Computed values

LiFrPo (P4/nmm) by DFT (PBEsol) -> volume of the conventional unit cell 224.6 Å³, number of atoms in the cell 6
calcium lutetium selenide (CaLu3Se4) (Cmmm) by DFT (PBEsol) -> cell volume 353.0 Å³, number of atoms in the cell 16
LiCuBr2 (P-4m2) by PET-MAD-S 1.6+D3(BJ) (machine-learned potential) -> cell volume V 89.16 Å³, number of atoms in the cell 4, volume per atom 22.29 Å³
SnPb4HgSe6 (C2) by PET-MAD-S 1.6 (machine-learned potential) -> cell volume V (24 atoms) 681.3 Å³
hafnium titanium rhodium antimonide (HfTiRh2Sb2) (I-42d) by DFT (r2SCAN) -> cell volume V 474.0 Å³, number of formula units Z 4, volume per atom 19.75 Å³
Y3CuSiSe7 (P63) by DFT (r2SCAN) -> cell volume 555.4 Å³, number of formula units Z 2
Hf-Os-Ir-Al compound HfOsIrAl (F-43m) by rSCAN -> conventional cell volume (16 atoms) 246.1 Å³
GeScSbS4 (I-4m2) by DFT-LDA -> unit-cell volume 291.4 Å³, number of formula units Z 2, volume per atom 20.82 Å³